Calculated properties

formula, symmetry, method, remark, result
Eu3IF5, P-6m2, r2SCAN+rVV10, -, unit cell volume (9 atoms) 156.6 Å³
MoFeSi2, #4, MACE-MPA-0 (machine-learned potential), -, unit cell volume (Z = 2) 104.0 Å³
Hg3Bi, P4/mmm, DFT-r2SCAN, -, unit cell volume 119.2 Å³; number of atoms in the cell 4
V3In12PtO28, #1, DFT-r2SCAN, -, unit cell volume (44 atoms) 524.9 Å³; volume per atom 11.93 Å³
Fe4BaO7, #176, DFT-PBEsol, not the ground state; doubtful, volume of the conventional unit cell 291.6 Å³; number of atoms in the cell 24
MnRu4Pb3, I4/mmm, MACE-MPA-0 (machine-learned potential), -, unit cell volume 275.9 Å³; number of atoms in the cell 16; volume per atom 17.24 Å³
BaSbAs, #156, PET-OMAD-S (machine-learned potential), doubtful, unit cell volume 93.70 Å³; number of formula units Z 1; volume per atom 31.23 Å³
C14H8Se2, #14, rVV10, -, unit cell volume 550.0 Å³; number of formula units Z 2; volume per atom 11.46 Å³
Co4V3ZrGe4, #6, DFT-r2SCAN, -, unit cell volume (12 atoms) 159.3 Å³
ScVO4, P2/c, DFT-r2SCAN, -, unit cell volume (12 atoms) 122.4 Å³
Co2FeTiSb2, #115, DFT-r2SCAN, -, cell volume V (Z = 1) 99.18 Å³; volume per atom 16.53 Å³
cubic ZrN, -, DFT-r2SCAN, -, unit cell volume 96.57 Å³; number of formula units Z 4
InZnAgSe3, #1, DFT-PBEsol, -, conventional cell volume 153.3 Å³; number of atoms in the cell 6
Ru2OCl6, #12, HSE06+D3, -, unit cell volume (Z = 2) 374.9 Å³; volume per atom 20.83 Å³
MgTe, #166, r2SCAN+rVV10, -, volume of the conventional unit cell (hexagonal axes) 1092 Å³; number of atoms in the cell 42
RhNi7Si16, #225, DFT-r2SCAN, -, volume of the unit cell (Z = 4) 1271 Å³